Simulation summary

We ran r²SCAN on FeCo$_{9}$ in P4/m and found that its shear modulus is 89 GPa and its Young's modulus is 234 GPa. When Tl3InO3 in P21/m is calculated with r2SCAN+rVV10, the shear modulus is 16.0 GPa, the Young's modulus is 40.7 GPa, the Poisson ratio is 0.27, the density is 9.87 g/cm³, the hydrostatic bulk modulus is 27.0 GPa and the universal anisotropy index is 2.0. When Mg$_{35}$Mn$_{4}$GeO$_{40}$ in C2/m is calculated with r2SCAN+U, the shear modulus is 119 GPa and the Young's modulus is 288 GPa. We ran r2SCAN+rVV10 on Cs$_{4}$HgSb$_{2}$ in R$\bar{3}$m and found that its shear modulus is 4.4 GPa, its Young's modulus is 11.8 GPa, its Poisson ratio is 0.34, its density is 4.33 g/cm³, its hydrostatic bulk modulus is 11.8 GPa and its universal anisotropy index is 1.3. We ran r²SCAN on LaNi$_{4}$ZnGa$_{2}$ in R$\bar{3}$m and found that its shear modulus is 32.3 GPa, its Young's modulus is 88.8 GPa, its Poisson ratio is 0.37, its density is 8.05 g/cm³, its hydrostatic bulk modulus is 117 GPa and its universal anisotropy index is 1.6. When TiTa$_{3}$Cr$_{8}$ in R3m is calculated with r²SCAN, the shear modulus is 89.6 GPa, the Young's modulus is 240 GPa, the Poisson ratio is 0.34, the density is 10.3 g/cm³, the hydrostatic bulk modulus is 248 GPa and the universal anisotropy index is 0.09. We ran r²SCAN on Mg4Al11Ge4BN20 in P1 and found that its shear modulus is 116 GPa and its Young's modulus is 290 GPa. When Ba$_{6}$Sb$_{3}$O$_{2}$ in I4/mmm is calculated with r2SCAN+rVV10, the shear modulus is 15 GPa and the Young's modulus is 41 GPa. When ScMn$_{2}$C$_{2}$ in Fddd is calculated with r²SCAN, the shear modulus is 80.9 GPa, the Young's modulus is 215 GPa, the Poisson ratio is 0.33, the density is 5.52 g/cm³, the hydrostatic bulk modulus is 204 GPa and the universal anisotropy index is 0.67. When ZnSnTeO$_{6}$ in P$\bar{3}$1c is calculated with r²SCAN, the shear modulus is 56.0 GPa, the Young's modulus is 148 GPa, the Poisson ratio is 0.32, the density is 6.45 g/cm³, the hydrostatic bulk modulus is 131 GPa and the universal anisotropy index is 1.2. Experiment gives Na4Ge2Se5 (monoclinic) a density of 3.77 g/cm³ (X-ray density). We ran r2SCAN+rVV10 on Na4Ge2Se5 in P-1 and found that its shear modulus is 17.6 GPa, its Young's modulus is 43.5 GPa, its Poisson ratio is 0.23, its density is 3.88 g/cm³, its hydrostatic bulk modulus is 27.1 GPa and its universal anisotropy index is 0.33. When Ra$_{6}$Pt$_{2}$TlBi in Pmc2$_{1}$ is calculated with r2SCAN+rVV10, the shear modulus is 10 GPa and the Young's modulus is 27 GPa. We ran r2SCAN+U on CoFe$_{5}$(PO$_{4}$)$_{6}$ in R3 and found that its shear modulus is 54.4 GPa, its Young's modulus is 146 GPa, its Poisson ratio is 0.34, its density is 3.54 g/cm³, its hydrostatic bulk modulus is 153 GPa and its universal anisotropy index is 0.23. When Ba$_{2}$EuReO$_{6}$ in Fm$\bar{3}$m is calculated with r²SCAN, the shear modulus is 57 GPa. We ran r²SCAN on ScNiPd in C2/m and found that its shear modulus is 42.1 GPa, its Young's modulus is 115 GPa, its Poisson ratio is 0.37, its density is 7.78 g/cm³, its hydrostatic bulk modulus is 142 GPa and its universal anisotropy index is 3.4. When Ti$_{3}$PO$_{2}$ in P$\bar{3}$m1 is calculated with r²SCAN, the shear modulus is 79.2 GPa, the Young's modulus is 205 GPa, the Poisson ratio is 0.29, the density is 4.91 g/cm³, the hydrostatic bulk modulus is 163 GPa and the universal anisotropy index is 1.1. When Sr$_{3}$Ge$_{4}$O$_{12}$ in Im$\bar{3}$m is calculated with r²SCAN, the shear modulus is 117 GPa and the Young's modulus is 290 GPa. When CdC6O2N10H8 in Fdd2 is calculated with r2SCAN+rVV10, the shear modulus is 9 GPa and the Young's modulus is 23 GPa. When Sr$_{2}$Ir$_{4}$Ga$_{3}$Ge in P$\bar{4}$m2 is calculated with r²SCAN, the shear modulus is 38.6 GPa, the Young's modulus is 105 GPa, the Poisson ratio is 0.36, the density is 10.7 g/cm³, the hydrostatic bulk modulus is 123 GPa and the universal anisotropy index is 0.21. When Ag$_{2}$GeSeS$_{2}$ in Cmc2$_{1}$ is calculated with r2SCAN+rVV10, the shear modulus is 12 GPa and the Young's modulus is 33 GPa. We ran r2SCAN+rVV10 on InSiAs in Imm2 and found that its shear modulus is 38 GPa and its Young's modulus is 95 GPa. When Fe$_{4}$Rh$_{5}$In in P4/mmm is calculated with r²SCAN, the shear modulus is 85.5 GPa, the Young's modulus is 224 GPa, the Poisson ratio is 0.31, the density is 10.1 g/cm³, the hydrostatic bulk modulus is 199 GPa and the universal anisotropy index is 0.40. When SrLa$_{5}$Se$_{8}$ in I$\bar{4}$ is calculated with r2SCAN+rVV10, the shear modulus is 32.4 GPa, the Young's modulus is 83.7 GPa, the Poisson ratio is 0.29, the density is 6.26 g/cm³, the hydrostatic bulk modulus is 66.4 GPa and the universal anisotropy index is 0.16. When PrCd$_{2}$ in P6/mmm is calculated with r²SCAN, the shear modulus is 24.3 GPa, the Young's modulus is 62.9 GPa, the Poisson ratio is 0.29, the density is 7.76 g/cm³, the hydrostatic bulk modulus is 44.4 GPa and the universal anisotropy index is 1.5.